Crystal & Symmetry & System & Functional & Result \\
\hline
orthorhombic ordered Rb$_{0.5}$Na$_{0.5}$Mg$_{0.25}$Zn$_{0.75}$As & Fmm2 & at 1.5 GPa & GGA-PBEsol & lowest optical phonon at the zone centre (negative if imaginary) 71.77 cm⁻¹ \\
monoclinic WTaGe$_2$Si$_2$ & Cm & - & SevenNet-0 (machine-learned potential) & lowest optical phonon at the zone centre (negative if imaginary) 88.73 cm⁻¹ \\
tetragonal AgY$_4$Ga$_3$ & P4/mmm & - & GGA-PBEsol & lowest optical phonon at the zone centre (negative if imaginary) 40.95 cm⁻¹; resistivity from phonons at 300 K (in the basal plane) 49.32 μΩ cm; resistivity from phonons at 300 K (along c) 40.58 μΩ cm; electron-phonon coupling constant λ 0.259; electrons' mean free path at 300 K 6.952 nm \\
BAl3P3Sb & Amm2 & - & GGA-PBEsol & lowest optical phonon at the zone centre (negative if imaginary) 80.92 cm⁻¹ \\
orthorhombic Bi$_2$ZrO$_5$ & Cmc2$_1$ & - & GGA-PBEsol & lowest optical phonon at the zone centre (negative if imaginary) 61.65 cm⁻¹ \\
tetragonal Sc$_8$In & I4/mmm & - & GGA-PBEsol & lowest optical phonon at the zone centre (negative if imaginary) 108.4 cm⁻¹ \\
Ta10MoW & C2/m & -0.75% biaxial strain in the (001) plane & PET-MAD-S 1.6 (machine-learned potential) & lowest optical phonon at the zone centre (negative if imaginary) 71.30 cm⁻¹ \\
tetragonal Al$_3$As$_2$Sb & I$\bar{4}$m2 & - & r²SCAN & lowest optical phonon at the zone centre (negative if imaginary) 78.12 cm⁻¹; mean lattice thermal conductivity at 300 K 47.19 W/(m K); lattice thermal conductivity across the c axis at 300 K 53.43 W/(m K); mean lattice thermal conductivity at 300 K with a single isotope of each element 48.14 W/(m K) \\
rhombohedral ordered In$_{0.25}$Al$_{0.75}$P$_{0.5}$As$_{0.5}$ & R3m & at 4 GPa & GGA-PBEsol & lowest optical phonon at the zone centre (negative if imaginary) 45.51 cm⁻¹; mean electronic relative permittivity 9.321; long-wavelength refractive index (mean over directions) 3.053; birefringence (extraordinary less ordinary index) 0.028 \\
TiNiCo5 & P4/mmm & - & GGA-PBEsol & lowest optical phonon at the zone centre (negative if imaginary) 120.8 cm⁻¹ \\
orthorhombic HgSnS & Pmn2$_1$ & - & PET-OMAD-S (machine-learned potential) & lowest optical phonon at the zone centre (negative if imaginary) 24.76 cm⁻¹ \\
HfSn2S5Se & Cm & -4.5% uniaxial strain along [001] & PET-MAD-S 1.6+D3(BJ) (machine-learned potential) & lowest optical phonon at the zone centre (negative if imaginary) 45.07 cm⁻¹ \\